Compound & Functional & Remark & Result \\
\hline
rock-salt neodymium monosulfide (100) with a cubic TiRu(100) overlayer & r²SCAN+rVV10 & - & work of separation W_sep 2.35 J m⁻²; smallest cross-interface atomic separation 2.40 Å; ΔΦ (film relative to the substrate) 1.65 eV \\
Pm-3n Nb3Te(110) on Fd-3m MgSc2S4(110) & r²SCAN+rVV10 & this method failed a lab check: work of separation & work of separation W_sep 2.22 J m⁻² \\
P6/mmm TaB2(10-12) on Pmn21 Cu2MgSiSe4(010) & r²SCAN+rVV10 & this method failed a lab check: work of separation & work of separation W_sep 2.04 J m⁻² \\
hexagonal tungsten diboride (0001) with a fcc silver(111) overlayer, coincidence cell 2 & r²SCAN+rVV10 & - & work of separation W_sep 3.56 J m⁻²; smallest cross-interface atomic separation 2.89 Å; ΔΦ (film relative to the substrate) -0.563 eV \\